{"formula": "CoV3O8", "sg": "P1, #1", "case": "temp. 300 K", "xc": "r2SCAN+U", "median MFP of heat-carrying phonons [nm]": 26, "κ-weighted median phonon speed [km s⁻¹]": 3.5, "median lifetime of heat-carrying phonons [ps]": 6.0}
{"formula": "MgZnW2N4", "sg": "P-3m1, #164", "xc": "hybrid DFT (HSE06)", "calculated minimum direct band gap [eV]": 2.59, "calculated band-gap energy (incl. SOC) [eV]": 1.37, "calculated direct band gap with SOC [eV]": 2.55}